Calculated properties

1. VWIn [P3m1]: PBEsol+DMFT electronic specific heat coefficient Cel/T 2.388 mJ/(mol K²)
2. CoIrTi₂ [R3̄m, rhombohedral]: PBEsol+DMFT electronic specific heat coefficient Cel/T 26.220 mJ/(mol K²)
3. KAl(CO3)(OH)2 [Cmcm]: DFT-r2SCAN constant-volume heat capacity at 50 K 24 J/(mol K), constant-volume heat capacity at 100 K 58 J/(mol K), constant-volume heat capacity at 200 K 107 J/(mol K), constant-volume heat capacity at 298 K 141 J/(mol K), constant-volume heat capacity at 600 K 194 J/(mol K), constant-volume heat capacity at 1000 K 219 J/(mol K)
4. Zn₃Fe₄ [I4/mmm, tetragonal], (0 0 1)-oriented surface, 10.0 Å thick film: PBEsol+DMFT electronic specific heat coefficient Cel/T 63.938 mJ/(mol K²)
5. Ru₂LaSi₂ [I4/mmm, tetragonal]: DFT-r2SCAN constant-volume heat capacity at 50 K 26.0 J/(mol K), constant-volume heat capacity at 100 K 61.5 J/(mol K), constant-volume heat capacity at 200 K 97.5 J/(mol K), constant-volume heat capacity at 298 K 110.5 J/(mol K), constant-volume heat capacity at 600 K 121.0 J/(mol K), constant-volume heat capacity at 1000 K 123.5 J/(mol K)
6. Mg4Ag [R-3m]: DFT-r2SCAN formation energy relative to the convex hull 96 meV atom⁻¹, atomisation energy per atom 1.96 eV atom⁻¹, N(EF) 0.39 per eV per atom, γ_band 4.55 mJ/(mol K²), density 3.24 g/cm3
7. ZnLa₅Ge₃ [P6₃/mcm, hexagonal]: DFT-r2SCAN formation energy relative to the convex hull 118 meV atom⁻¹, atomisation energy per atom 4.35 eV atom⁻¹, N(EF) 0.71 per eV per atom, γ_band 14.94 mJ/(mol K²), density 6.45 g/cm3
8. Ga₂SrBaGe₂ [P3̄m1, trigonal]: DFT-r2SCAN formation energy relative to the convex hull 6 meV atom⁻¹, atomisation energy per atom 3.52 eV atom⁻¹, N(EF) 0.38 per eV per atom, γ_band 5.34 mJ/(mol K²), density 5.35 g/cm3
9. Cu₄KSe₃ [P4/mmm, tetragonal]: DFT-r2SCAN formation energy relative to the convex hull 13 meV atom⁻¹, atomisation energy per atom 3.45 eV atom⁻¹, N(EF) 0.37 per eV per atom, γ_band 7.04 mJ/(mol K²), density 5.67 g/cm3
10. D019 Mn₃Ge: DFT-r2SCAN constant-volume heat capacity at 50 K 22.0 J/(mol K), constant-volume heat capacity at 100 K 60.8 J/(mol K), constant-volume heat capacity at 200 K 86.8 J/(mol K), constant-volume heat capacity at 298 K 93.6 J/(mol K), constant-volume heat capacity at 600 K 98.4 J/(mol K)
11. Mn₃Si₄ [I4/mmm, tetragonal], (0 0 1)-oriented surface, 9.2 Å thick film: PBEsol+DMFT electronic specific heat coefficient Cel/T 22.771 mJ/(mol K²)
12. melt-quenched amorphous Co₈₂Hf₁₈: DFT-r2SCAN (remark: a learned potential made the glass; some cells are partly ordered) S_vib(300 K) 3.91 k_B per atom, ZPVE 32.7 meV atom⁻¹